With r2SCAN+rVV10, we obtain for Pt(SO4)2 (C2/m) an electron effective mass me* at 4° from c of 1.6 m₀, a me* at 4° from the (100) plane normal of 3.1 m₀ and a me*[010] of 7.8 m₀. With DFT-r2SCAN, we obtain for strontium chromium nitride (Sr4CrN4) (Pnma) a me*[010] of 2.6 m₀, an electron effective mass me* along the a direction of 3.0 m₀ and an electron effective mass me* along the c direction of 8.2 m₀. With r2SCAN+rVV10, we obtain for YbBrCl2 (C2/m) an electron m* at 15° relative to [101] of 8.2 m₀, a me*[010] of 23 m₀ and an electron m* at 11° relative to [10−1] of 41 m₀. Calculations on manganese indium fluoride (MnIn2F8) (C2/m) with r2SCAN+U yield an effective mass of electrons at an angle of 19° to the crystallographic a axis of 0.47 m₀, a me*[010] of 0.49 m₀ and a conduction-band effective mass at 19° from the normal to the (001) plane of 0.58 m₀. With r2SCAN+rVV10, we obtain for thallium terbium magnesium bromide (TlTbMgBr6) (P-31c) a conduction-band effective mass parallel to the ab plane of 0.87 m₀ and an electron effective mass me* along the c direction of 1.9 m₀. Calculations on Li2HfTiPt2Ga2 (P-4m2) with DFT-r2SCAN yield a conduction-band effective mass parallel to the ab plane of 1.8 m₀ and an electron effective mass me* along the c direction of 1.1 m₀. Calculations on hafnium zirconium oxide (Hf3ZrO8) (P1) with DFT-r2SCAN yield an effective electron mass along a direction 39° from [010] of 2.1 m₀, an electron effective mass me* at 41° from c of 2.2 m₀ and a me* at 49° from the (100) plane normal of 4.3 m₀. Calculations on mercury molybdenum oxide (HgMoO4) (C2/c) with DFT-r2SCAN yield an effective mass of electrons at an angle of 16° to the crystallographic a axis of 0.38 m₀, a me*[010] of 1.9 m₀ and a conduction-band effective mass at 16° from the normal to the (001) plane of 2.7 m₀. Calculations on KMnHP3O10 (P-1) with r2SCAN+U yield an electron effective mass along [1−11] of 1.4 m₀ and an electron m* at 20° relative to [1−1−1] of 22 m₀. With DFT-r2SCAN, we obtain for alpha-ZnP2 (P43212) a conduction-band effective mass parallel to the ab plane of 0.98 m₀ and an electron effective mass me* along the c direction of 0.90 m₀. With r2SCAN+rVV10, we obtain for AsTeS3 (P21/c) a me*[010] of 0.24 m₀, an effective mass of electrons at an angle of 6° to the crystallographic a axis of 0.29 m₀ and a conduction-band effective mass at 6° from the normal to the (001) plane of 3.0 m₀. With r2SCAN+rVV10, we obtain for C20H24Mo2N2O8 (P-1) an electron m* at 14° relative to [1−10] of 1.3 m₀, an electron m* at 16° relative to [01−1] of 9.9 m₀ and an electron m* at 10° relative to [111] of 41 m₀.